| Crystal | Method | Remark | Result |
|---|---|---|---|
| WTeS/WSTe bilayer | r2SCAN+rVV10 | unreliable, as it has next to no gap | binding energy 18.5 meV/Å²; spacing 3.64 Å |
| PtS2 on PtSeTe | r2SCAN+rVV10 | - | binding energy 15.02 meV/Å²; spacing 3.534 Å; interface dipole 0.229 eV |